DFT results

When NaInW2O8 (space group P2/c) is calculated with r2SCAN meta-GGA, the average vibrational frequency of the sodium atoms is 196 cm-1, the average vibrational frequency of the indium atoms is 169 cm-1, the average vibrational frequency of the tungsten atoms is 193 cm-1 and the average vibrational frequency of the oxygen atoms is 473 cm-1.